DFT results

Pr2O2(CO3) in Cmcm by r2SCAN meta-GGA (remark: 4f levels left out) => formation energy relative to the convex hull 0.0 meV atom⁻¹, theoretical density 5.55 g/cc
B3AlP3As in Amm2, pressurized to 1.5 GPa by DFT-LDA => DOS within ~0.2 eV of EF 0.054 states/eV per atom
In5Rh6Mn in Cmmm by r2SCAN meta-GGA => log-log slope of magnetic moment versus volume 0.23
RaB2SnO6 in R-3, neutral Ra vacancy, 40-atom cell by r2SCAN+D3(BJ)-ATM => total spin magnetic moment of the cell 2 μ_B, highest spin magnetic moment among all atomic sites 0.130 μ_B
Bi4Au3PdBa2 in P-4m2 by r2SCAN+rVV10 => nearest-neighbour bond length d(Au–Bi) 2.77 angstrom, nearest-neighbour bond length d(Pd–Bi) 2.83 angstrom, nearest-neighbour bond length d(Ba–Pd) 3.67 angstrom
AlAg3Sr2 in Cm by r2SCAN meta-GGA => elastic stiffness C11 64.9 GPa, elastic stiffness C12 37.5 GPa, elastic stiffness C13 25.9 GPa, elastic stiffness C22 73.7 GPa, elastic stiffness C23 38.9 GPa, elastic stiffness C33 66.5 GPa
In6NP5 in P3m1 by r2SCAN meta-GGA => cell parameter a 4.077 angstrom, unit-cell parameter c 20.00 angstrom, theoretical density 4.948 g/cc, average nearest-neighbor distance ⟨dNN⟩ 2.456 angstrom
Rh4ZnAl3 in Pmmm by r2SCAN meta-GGA => real part of the dielectric function at 633 nm 1.5, optical dielectric constant (imaginary part, 633 nm) 18